Ca$_{3}$AsN(100) [Pnma] deposited on CuRhO$_{2}$(10$\bar{1}$4) [R$\bar{3}$m] by r2SCAN+rVV10 => shortest distance across 1.46 Å
Fm-3m TbTe(100) on Pmna PdP2O6(010) by r2SCAN+rVV10 => shortest distance across 2.21 Å